Nb8C2N (C2/m) was studied in r²SCAN, where its DOS at E_F equals 0.50 per eV per atom. Within r²SCAN, Sr2CoPdIn4 (Amm2) is found to have a DOS at E_F of 0.44 per eV per atom. Within r2SCAN+rVV10, PtTe5 (P2/m) is found to have a DOS at E_F of 0.27 per eV per atom. Ti4Ni3Zn2 (C2/m) was studied in r²SCAN, where its DOS at E_F equals 0.78 per eV per atom. Within r²SCAN, V3Fe4 (R-3) is found to have a DOS at E_F of 0.64 per eV per atom. Within r²SCAN, hexagonal BaTiS3 (P63/mmc) is found to have a DOS at E_F of 0.050 per eV per atom. La3NiRh2InSn2 (Amm2) was studied in r²SCAN, where its DOS at E_F equals 0.70 per eV per atom. Y5Ni19 (R-3m) was studied in r²SCAN, where its DOS at E_F equals 0.71 per eV per atom. Within r²SCAN, Hf3IrCu2 (P-3m1) is found to have a DOS at E_F of 0.72 per eV per atom. Ti4SiBi2 (I4/mcm) was studied in r²SCAN, where its DOS at E_F equals 0.94 per eV per atom. D022-MgAl3 was studied in r²SCAN, where its DOS at E_F equals 0.36 per eV per atom. Cr2Ni13 (P-1) was studied in r²SCAN, where its DOS at E_F equals 1.16 per eV per atom. Within r²SCAN, Ni3PtAl4 (P4/mmm) is found to have a DOS at E_F of 0.39 per eV per atom. Within r²SCAN, SmPdGa (Pnma) is found to have a DOS at E_F of 0.56 per eV per atom. Within r²SCAN, Y2Sc5 (C2/m) is found to have a DOS at E_F of 1.04 per eV per atom. Tl4TeSe2 (Cmcm) was studied in r2SCAN+rVV10, where its DOS at E_F equals 0.13 per eV per atom. Y2MnAuC (P4/mmm) was studied in r²SCAN, where its DOS at E_F equals 0.37 per eV per atom. Within r²SCAN, Sc2Zr2N3 (C2/m) is found to have a DOS at E_F of 0.33 per eV per atom. Within r²SCAN, Ca2Pt3AuSn4 (P-4m2) is found to have a DOS at E_F of 0.38 per eV per atom. Within r²SCAN, Fe3Co2Ir3 (Pmmm) is found to have a DOS at E_F of 0.59 per eV per atom. HfZrTiNi3PdAs4 (Pm) was studied in r²SCAN, where its DOS at E_F equals 0.13 per eV per atom. CaNiSi2 (Cmcm) was studied in r²SCAN, where its DOS at E_F equals 0.39 per eV per atom. Sr5AgGa2 (I4/mcm) was studied in r²SCAN, where its DOS at E_F equals 0.67 per eV per atom. TaFe4Ni15 (P4/mmm) was studied in r²SCAN, where its DOS at E_F equals 0.56 per eV per atom.